compound  space group  system  method  remark  result
rubidium tungstate (Rb2WO4)  C2/m, No. 12  self-trapped hole polaron  r²SCAN  -  trapping energy 0.66 eV; level above valence band 2.07 eV; distortion energy 1.41 eV
Rb3PoF  Pm-3m, No. 221  -  GGA-PBEsol  -  volume 33.9 Å³ per atom
calcium hafnate (CaHfO3)  R-3, No. 148  -  HSE  -  calculated smallest direct gap 6.841 eV; hole mass (harmonic mean over directions) 1.987 m_e
Pd4YLaGe2  P-6m2, No. 187  -  r²SCAN  -  electrons per atom (filled shells, Pd 4d) 9.3; band centre from the Fermi level (filled shells, Pd 4d) -3.50 eV; electrons per atom (filled shells, Ge 4s) 1.4; band centre from the Fermi level (filled shells, Ge 4s) -9.06 eV; electrons per atom (filled shells, Ge 4p) 3.0; band centre from the Fermi level (filled shells, Ge 4p) -3.14 eV
alpha-quartz SiO2  P3221  S on O's site next to interstitial O  PBE0  S_O–O_i(+2) has rearranged away from the named sites; the host may rearrange around S_O–O_i(+2)  transition level above valence band (+2/+1) 1.28 eV
RuPtBaO6  P312, No. 149  -  r²SCAN  without LO-TO splitting  highest zone-center phonon frequency 666 cm⁻¹
SrGe  P21/c  -  r²SCAN  -  formation energy -0.65 eV per atom
FeCo3  Fm-3m  at 600 K  r²SCAN  -  frequency below which heat is carried (50%) 169 cm-1; frequency below which heat is carried (90%) 232 cm-1
SnAu8Mg2  Immm, No. 71  -  r²SCAN  -  states at the Fermi level 0.29 per eV per atom
ZrNp2Na3S6  C2/m, No. 12  -  r²SCAN  -  net magnetic moment 0.00 μB per atom
MgAs4  P41212, No. 92  -  r²SCAN  -  electron density of states mass 2.7 m_e; effective density of conduction states at 300 K 1.1e+20 per cm³; distance to the next conduction band 0.03 eV; hole mass 1.2 m_e; hole density of states mass 1.2 m_e; effective density of valence states at 300 K 3.5e+19 per cm³
Mg2AsO4F  Cc, No. 9  -  HSE  -  calculated least direct gap 6.10 eV; calculated band gap with spin-orbit coupling 6.04 eV